Computed values

[PET-MAD-S 1.6 (machine-learned potential)] hexagonal Cu2CaGe (P6_3/mmc, #194): compression modulus = 63 GPa
[r2SCAN] tetragonal ZnCuTa (I4mm, #107): modulus of elasticity in shear = 74.5 GPa, modulus of elasticity in tension = 194 GPa, Poisson ratio (ν) = 0.30, volumetric mass density = 12 g cm⁻³, hydrostatic bulk modulus = 164 GPa, elastic anisotropy index Aᵁ = 0.93
[HSE06] monoclinic Cs2H2TeSe (Pm, #6): computed band-gap energy = 3.4 eV
[r2SCAN] hexagonal CuPt6CaB2 (P6/mmm, #191): number of electrons in occupied 5d states per Pt atom = 8.9, normalized first moment of the occupied Pt 5d projected density of states about EF = -3.71 eV, number of electrons in occupied 3d states per Cu atom = 9.9, normalized first moment of the occupied Cu 3d projected density of states about EF = -2.01 eV, number of electrons in occupied 2p states per B atom = 2.5, normalized first moment of the occupied B 2p projected density of states about EF = -5.66 eV
[r2SCAN] Hf2CrPd (P4/mmm): mean atoms-in-molecules (AIM) basin volume for Hf = 15.3 Å^3, mean atoms-in-molecules (AIM) basin volume for Cr = 17.3 Å^3, mean atoms-in-molecules (AIM) basin volume for Pd = 21.5 Å^3
[r2SCAN+rVV10 shifted to the HSE06 gap] KLuPo2 (R-3m): computed offset of the absorption onset above the band gap = 0.53 eV, photon energy hν at the 10 per micron onset of direct absorption = 2.58 eV, coefficient of direct absorption for 589 nm light = 0.00 per μm, ideal PCE at 0.5 μm absorber thickness (direct transitions only) = 12.8 %
[r2SCAN] orthorhombic Nb16Ba3O23 (Cmmm, #65): one-dimensional rms displacement of Ba atoms at 298 K = 0.082 Å, one-dimensional rms displacement of Nb atoms at 298 K = 0.053 Å, one-dimensional rms displacement of O atoms at 298 K = 0.071 Å
[r2SCAN+rVV10] CsRbSe2 (P-62m): energy above the ground-state hull = 24 meV per atom, cohesive energy (E_coh) = 2.88 eV/atom, volumetric mass density = 3.80 g cm⁻³
[r2SCAN] tetragonal Au2MgCaBa (I-4m2, #119): interband imaginary permittivity ε″ at 0.5 eV = 76, interband imaginary permittivity ε″ at 0.75 eV = 56, interband imaginary permittivity ε″ at 1 eV = 26, interband imaginary permittivity ε″ at 1.25 eV = 19, interband imaginary permittivity ε″ at 1.5 eV = 17, interband imaginary permittivity ε″ at 2 eV = 13
[HSE06] monoclinic SrB2F8 (C2/m, #12): computed Eg (direct) = 10.76 eV, computed Eg^SOC = 10.70 eV
[r2SCAN with HSE06 band edges] BeSiAsP (I212121), C on P's site, in the growth that favours it most: defect formation energy E^f for a mid-gap Fermi level = 1.72 eV
[r2SCAN+rVV10] P-6m2 WN(0001) on Pnna BiTaO4(010): minimum interfacial distance = 2.73 Å, interfacial dipole shift = 1.56 eV